First-principles data

Q: What does PBEsol give for TlPS2Se2 (C2)?
A: The unit cell volume is 313.7 Å³ and the number of atoms in the cell is 12.

Task: estimate the PBEsol result for calcium platinum hydride (Ca2PtH4) (I4/mmm).
Answer: unit cell volume 163.3 Å³ and number of formula units Z 2

Task: estimate the PET-OMat-S (machine-learned potential) result for the Fe-Pt-Ni compound Fe4Pt4Ni5 (I4/m).
Answer: unit cell volume (26 atoms) 333.9 Å³

Task: estimate the r2SCAN result for TaPt2S4Te2 (C2/m).
Answer: conventional cell volume 428.5 Å³, number of atoms in the cell 18 and volume per atom 23.81 Å³

Q: What does PBEsol give for simple cubic Ge (Pm-3m)?
A: The volume of the unit cell is 19.19 Å³, the number of atoms in the cell is 1 and the volume per atom is 19.19 Å³.

Q: What does r2SCAN give for CaB2TeO6 (Cc)?
A: The volume of the conventional unit cell (40 atoms) is 463.6 Å³.

Q: What does r2SCAN+U give for TlFe3S2O14H6 (R-3m)?
A: The cell volume (hexagonal axes, 78 atoms) is 828.4 Å³.

Q: What does r2SCAN give for niobium vanadium nitride (NbVN2) (P-6m2)?
A: The volume of the unit cell is 38.46 Å³ and the number of atoms in the cell is 4.

Task: estimate the MACE-MPA-0 (machine-learned potential) result for the Hf-Ti-Au compound HfTiAu (P4/nmm).
Answer: volume of the unit cell 112.6 Å³ and number of formula units Z 2

Q: What does PBEsol give for the Pt-Ag-Cu-Al compound PtAgCuAl (Pmmm)?
A: The unit cell volume is 56.66 Å³, the number of formula units Z is 1 and the volume per atom is 14.16 Å³.

Task: estimate the r2SCAN+D3(BJ) result for Sn2TeS6 (P-31m).
Answer: cell volume V 213.5 Å³ and number of formula units Z 1

Task: estimate the PBEsol result for cadmium mercury telluride (CdHgTe2) (P3m1).
Answer: volume of the unit cell 137.4 Å³, number of formula units Z 1 and volume per atom 34.36 Å³

Q: What does PBE+U give for MnK3Si2O7 (P-1)?
A: The unit-cell volume is 371.5 Å³ and the number of atoms in the cell is 26.

Task: estimate the PBEsol result for strontium iridium aluminum silicide (Sr2Ir2AlSi) (P4mm).
Answer: unit cell volume (6 atoms) 137.3 Å³ and volume per atom 22.89 Å³

Task: estimate the r2SCAN result for titanium molybdenum nitride (Ti3MoN2) (Imm2).
Answer: volume of the conventional unit cell 149.7 Å³, number of formula units Z 2 and volume per atom 12.47 Å³

Task: estimate the r2SCAN result for Nb3NiSi2 (Pnma).
Answer: unit cell volume 358.1 Å³, number of atoms in the cell 24 and volume per atom 14.92 Å³

Task: estimate the LDA result for Sn2Sb2Te5 (R3m).
Answer: volume of the conventional unit cell (hexagonal axes, 27 atoms) 854.9 Å³

Task: estimate the r2SCAN result for Heusler AlPt2Sc.
Answer: unit cell volume (Z = 4) 255.8 Å³

Q: What does SevenNet-0 (machine-learned potential) give for neodymium palladium oxide (Nd2PdO4) (I4/mmm)?
A: The volume of the conventional unit cell (14 atoms) is 203.6 Å³ and the volume per atom is 14.54 Å³.

Q: What does LDA give for the Ni-Al compound Ni5Al3 (Cmmm)?
A: The conventional cell volume (16 atoms) is 173.8 Å³.

Task: estimate the PBEsol result for lanthanum zirconium oxide (La2Zr2O7) (P21).
Answer: unit cell volume (44 atoms) 621.1 Å³ and volume per atom 14.11 Å³

Q: What does r2SCAN give for Nb6NiPt (Pm-3)?
A: The volume of the conventional unit cell is 134.6 Å³ and the number of formula units Z is 1.

Task: estimate the revPBE result for tetragonal zircon BiVO4 (I41/amd).
Answer: conventional cell volume 362.2 Å³ and number of formula units Z 4

Q: What does r2SCAN give for MnInN2 (I-42d)?
A: The unit cell volume (Z = 4) is 218.4 Å³.